Simulation summary

When ordered K$_2$Cd$_{0.5}$Zn$_{0.5}$Ge (C2/m, monoclinic) is calculated with r²SCAN, the calculated band gap is 0.37 eV.

When PaOAt$_3$ (C2/m, monoclinic) is calculated with r²SCAN+rVV10, the calculated band gap is 0.77 eV.

We ran PBEsol on Y$_2$CN$_2$O$_2$ (P6$_3$/mmc, hexagonal) and found that its calculated band gap is 3.88 eV.

We ran HSE06 on Th$_2$CeRb$_3$Se$_6$ (C2/m, monoclinic) and found that its calculated band gap is 0.00 eV.

We ran HSE06 on Cs3YU2Se6 (C2/m) and found that its calculated band gap is 1.10 eV.

We ran HSE06 on a random solid solution of ZnGe$_{0.643}$Si$_{0.357}$As$_2$ (I$\bar{4}$2d, tetragonal) and found that its calculated band gap is 1.36 eV.

When ZrSnPtS4Se2 (Cm) is calculated with DSH, the calculated band gap is 1.39 eV.

We ran r²SCAN on Li6ZnF8 (Fm-3m) and found that its calculated band gap is 6.95 eV.

We ran v2-sregTM on a (001)-oriented Pd$_4$BaB surface (Pnma, orthorhombic) (d$_{slab}$ = 17.9 Å) and found that its calculated band gap is 0.00 eV.

We ran GLLB-SC on SrC2N2Se2 (C2/c) and found that its calculated band gap is 5.53 eV.

When antifluorite Mg$_2$Si (+1.6% strain applied along the [111] axis) is calculated with HSE06@PBE, the calculated band gap is 0.56 eV. Measurements on unstrained Mg2Si (anti-fluorite, Fm-3m) find a band gap of 0.78 eV.

We ran vdW-DF-cx on Cs2InScS4 (P-3m1) (on the lattice of Rb2InScS4) and found that its calculated band gap is 1.72 eV.

We ran SCAN on Ga$_3$Pr$_3$Ge$_2$O$_{10}$S$_3$ (P$\bar{6}$2c, hexagonal) (remark: 4f levels left out) and found that its calculated band gap is 3.66 eV.

We ran LDA on Ba2AuSi (R3m) and found that its calculated band gap is 0.00 eV.

We ran HSE06 on C$_2$H$_3$ON$_5$ (P2$_1$/m, monoclinic) and found that its calculated band gap is 5.22 eV.

When Sn$_3$AuNi$_4$ (P4/mmm, tetragonal) is calculated with HSE06, the calculated band gap is 0.00 eV.

We ran PBEsol on a (010)-oriented CoNb surface (Pnma, orthorhombic) (d$_{slab}$ = 4.0 Å) and found that its calculated band gap is 0.00 eV.

When InSe (I4/mcm, tetragonal) is calculated with r²SCAN+rVV10, the calculated band gap is 0.07 eV. As measured, InSe (γ, R3m) has a band gap of 1.26 eV (single crystal, 300 K, direct).

When PtSn$_3$S$_6$Se$_2$ (C2/m, monoclinic) is calculated with HSE06, the calculated band gap is 1.69 eV.

When Bi$_2$BaO$_6$ (P$\bar{3}$1m, trigonal) is calculated with HSE06, the calculated band gap is 2.95 eV. Experimentally, Bi2BaO6 (P-31m) has an optical gap of 1.93 eV (diffuse reflectance).

When AgCa$_2$F$_6$ (P$\bar{1}$, triclinic) is calculated with r²SCAN, the calculated band gap is 1.12 eV.

We ran HSE06 on NpTl$_2$KF$_8$ (I$\bar{4}$m2, tetragonal) and found that its calculated band gap is 2.00 eV.

When w-BN (P63mc) is calculated with HSE06, the calculated band gap is 6.53 eV. Measurements on BN (hexagonal, P63/mmc) find a band gap of 6.4 eV (approximate).

We ran HSE06 on OsRb$_2$F$_8$ (Imm2, orthorhombic) and found that its calculated band gap is 3.24 eV.